a-Te-Sb-Ge-In (24 at.% Sb, 23 at.% Ge and 15 at.% In, balance Te) / r2SCAN+rVV10 (remark: a learned potential made the glass; this method failed its lab check; its conductivities tend to be low) / thermal conductivity (Allen-Feldman, 300 K) 0.163 W/m·K / thermal diffusivity at 300 K 0.128 mm²/s
amorphous aluminum silicon oxide (Al0.91Si0.09O1.545) / r2SCAN+rVV10 (remark: a learned potential made the glass; this method failed its lab check; its conductivities tend to be low) / thermal conductivity (Allen-Feldman, 300 K) 1.52 W/m·K / thermal diffusivity at 300 K 0.617 mm²/s
amorphous Si66Ca21Y13 oxynitride with 29% N / r2SCAN+rVV10 (remark: a learned potential made the glass; this method failed its lab check; its conductivities tend to be low) / thermal conductivity (Allen-Feldman, 300 K) 0.877 W/m·K / thermal diffusivity at 300 K 0.430 mm²/s
amorphous Hf55La36Ta9 oxide / r2SCAN+rVV10 (remark: a learned potential made the glass; this method failed its lab check; its conductivities tend to be low) / thermal conductivity (Allen-Feldman, 300 K) 0.757 W/m·K / thermal diffusivity at 300 K 0.323 mm²/s
amorphous Si37Te40Se23 / r2SCAN+rVV10 (remark: a learned potential made the glass; this method failed its lab check; its conductivities tend to be low) / thermal conductivity (Allen-Feldman, 300 K) 0.134 W/m·K / thermal diffusivity at 300 K 0.119 mm²/s
amorphous aluminum hafnium titanium oxide (Al0.56Hf0.34Ti0.1O1.72) / r2SCAN+rVV10 (remark: a learned potential made the glass; this method failed its lab check; its conductivities tend to be low) / thermal conductivity (Allen-Feldman, 300 K) 0.998 W/m·K / thermal diffusivity at 300 K 0.392 mm²/s
a-S-Ge-Te-Se (28 at.% Ge, 22 at.% Te and 7 at.% Se, balance S) / r2SCAN+rVV10 (remark: a learned potential made the glass; this method failed its lab check; its conductivities tend to be low) / thermal conductivity (Allen-Feldman, 300 K) 0.150 W/m·K / thermal diffusivity at 300 K 0.120 mm²/s
amorphous Sb25Se54Te21 / r2SCAN+rVV10 (remark: a learned potential made the glass; this method failed its lab check; its conductivities tend to be low) / thermal conductivity (Allen-Feldman, 300 K) 0.170 W/m·K / thermal diffusivity at 300 K 0.133 mm²/s
amorphous hafnium aluminum oxide (Hf0.53Al0.47O1.765) / r2SCAN+rVV10 (remark: a learned potential made the glass; this method failed its lab check; its conductivities tend to be low) / thermal conductivity (Allen-Feldman, 300 K) 0.886 W/m·K / thermal diffusivity at 300 K 0.349 mm²/s
a-As-Se-S-Si (31 at.% Se, 27 at.% S and 11 at.% Si, balance As) / r2SCAN+rVV10 (remark: a learned potential made the glass; this method failed its lab check; its conductivities tend to be low) / thermal conductivity (Allen-Feldman, 300 K) 0.144 W/m·K / thermal diffusivity at 300 K 0.108 mm²/s
amorphous aluminum hafnium titanium oxide (Al0.48Hf0.33Ti0.19O1.76) / r2SCAN+rVV10 (remark: a learned potential made the glass; this method failed its lab check; its conductivities tend to be low) / thermal conductivity (Allen-Feldman, 300 K) 0.962 W/m·K / thermal diffusivity at 300 K 0.382 mm²/s
a-Se-Sb-Ag (43 at.% Sb and 7 at.% Ag, balance Se) / r2SCAN+rVV10 (remark: a learned potential made the glass; this method failed its lab check; its conductivities tend to be low) / thermal conductivity (Allen-Feldman, 300 K) 0.174 W/m·K / thermal diffusivity at 300 K 0.129 mm²/s
a-ITZO (Sn:In:Zn = 57:35:8) / r2SCAN+rVV10 (remark: a learned potential made the glass; this method failed its lab check; its conductivities tend to be low) / thermal conductivity (Allen-Feldman, 300 K) 0.810 W/m·K / thermal diffusivity at 300 K 0.328 mm²/s